Calculated properties

At the DFT (r2SCAN) level, zinc-blende vanadium monosulfide (remark: doubtful) shows a total-energy difference E − E_Pnma of 102.0 meV per atom.

At the PET-OMAD-S (machine-learned potential) level, zirconium monogermanide [No. 194] (initialized in the wurtzite phase) shows a total-energy difference E − E_Pnma of 591.6 meV per atom.